Simulation summary

Calculations on Co2Ni2PdPt5Cu6 (P1, #1) with DFT (LDA) (remark: another spin order may be lower) yield a net magnetic moment of 4.73 μB per formula unit.
Calculations on Ti4FeCo3 (P4/mmm) with DFT-r2SCAN yield a net magnetic moment of 2.73 μB per formula unit.
Calculations on RbYTe2 (R-3m) with DFT-HSE06 yield a net magnetic moment of 0.00 μB per formula unit.
Calculations on BaPdSnS4 (I4/mcm, #140) with DFT-r2SCAN yield a net magnetic moment of 0.00 μB per formula unit.
With DFT-HSE06, we obtain for Fe3Co4Ge2 (P-3m1, #164) a net magnetic moment of 16.06 μB per formula unit.
With DFT-r2SCAN, we obtain for CoFeSb (P4/nmm, #129) (remark: doubtful: two programs disagree under PBEsol; another spin order may be lower) a net magnetic moment of 4.57 μB per formula unit.
Calculations on defect chalcopyrite CdGa2Se4 (I-4) with DFT-r2SCAN yield a net magnetic moment of 0.00 μB per formula unit.
With r²SCAN+U, we obtain for Mo3O5 (Pmmm, #47) a net magnetic moment of 0.00 μB per formula unit.
With DFT-HSE06, we obtain for Rb5Ti4O6F9 (C2/c, #15) a net magnetic moment of 0.00 μB per formula unit.
With DFT-r2SCAN, we obtain for PaPuMoO6 (P-31c, #163) a net magnetic moment of 7.00 μB per formula unit.
Calculations on Zr2Te3I (P21/m, #11) with r²SCAN+rVV10 yield a net magnetic moment of 0.00 μB per formula unit.
Calculations on ScSiTe3 (R-3, #148) with HSE06+D3 yield a net magnetic moment of 0.00 μB per formula unit.
Calculations on MgTa2O5 (C2) with DFT-r2SCAN yield a net magnetic moment of 0.00 μB per formula unit.
With mBJ, we obtain for CrAlCl6 (R-3, #148) (remark: another spin order may be lower) a net magnetic moment of 3.00 μB per formula unit.
Calculations on KCu3Zr2O6 (C2/m, #12) with DFT-r2SCAN yield a net magnetic moment of 0.00 μB per formula unit.
With DFT-r2SCAN, we obtain for KTi17Ta3C14O10 (P-3m1) a net magnetic moment of 0.00 μB per formula unit.
With r²SCAN+rVV10, we obtain for RbK3Pt2As2 (Pm) a net magnetic moment of 0.99 μB per formula unit.
With HSEsol, we obtain for CsTlMgSe2 (I-4m2, #119) a net magnetic moment of 0.00 μB per formula unit.
Calculations on FeF2 (I4/mmm) with PBEsol+SOC yield a net magnetic moment of 0.00 μB per formula unit.
With DFT-r2SCAN, we obtain for FeCuZn4 (C2/m) a net magnetic moment of 0.00 μB per formula unit.
Calculations on PbMo6Se8 (R-3, #148) with DFT-r2SCAN yield a net magnetic moment of 0.00 μB per formula unit.
With DFT-PBE, we obtain for TbSI (Pca21, #29) (remark: 4f moments left out) a net magnetic moment of 0.00 μB per formula unit.
With DFT-r2SCAN, we obtain for Sc8Si5 (I4/mcm, #140) (remark: the magnetic order is undecided) a net magnetic moment of 2.97 μB per formula unit.
Calculations on Co16Ru47Ge (Cm) with DFT-r2SCAN (remark: the magnetic order is undecided) yield a net magnetic moment of 0.04 μB per formula unit.
Calculations on NpHCl6 (P-1, #2) with r²SCAN+rVV10 yield a net magnetic moment of 0.00 μB per formula unit.
Calculations on Co2ZrIn (Fm-3m, #225) with DFT-r2SCAN yield a net magnetic moment of 0.00 μB per formula unit.
Calculations on Sr2GaGeO6 (Fm-3m, #225) with r²SCAN+rVV10 (remark: the magnetic order is undecided) yield a net magnetic moment of 0.98 μB per formula unit.
Calculations on Ni7Ge (Pmm2) with MS1 (remark: another spin order may be lower) yield a net magnetic moment of 4.12 μB per formula unit.
With rMS-RPBEl, we obtain for Fe4AuGeC2 (P-6m2) (remark: another spin order may be lower) a net magnetic moment of 5.62 μB per formula unit.
With DFT-PBEsol, we obtain for Pd3CoPtNi5 (Pm, #6) (remark: another spin order may be lower) a net magnetic moment of 6.66 μB per formula unit.
With r²SCAN+rVV10, we obtain for thallic phosphate (Pnma, #62) a net magnetic moment of 0.00 μB per formula unit.
Calculations on InNbRuS5 (P1, #1) with r²SCAN+rVV10 yield a net magnetic moment of 0.00 μB per formula unit.